First-principles data

A Te monovacancy in tetragonal ordered AgIn0.5Ga0.5Te2 in I-4 was studied in r2SCAN+rVV10 with HSE06 band edges, where its zero-phonon line (ZPL) for electron capture at q = 0 equals 0.64 eV and its relaxation energy for electron capture in charge state 0 equals 0.60 eV. Within r2SCAN+rVV10 with HSE06 band edges, Cl on O's site in α-V2O5 in Pmmn (site 4e at 0.25 0.1 0.49) (remark: further charges may be stable) is found to have a ZPL position for hole capture by a center of charge 0 of 2.76 eV, a lattice relaxation energy for hole capture by the 0 charge state of 0.50 eV, a mean phonon energy of the q → q + 1 hole-capture transition with q = 0 of 90 meV, a lower bound on the electron–phonon coupling strength (Huang–Rhys S) for hole capture at defect charge 0 of 5.5, a classical barrier ΔEb for non-radiative hole capture in the 0 charge state of 2.58 eV and an Eem (radiative h⁺ capture, initial charge 0) of 2.26 eV.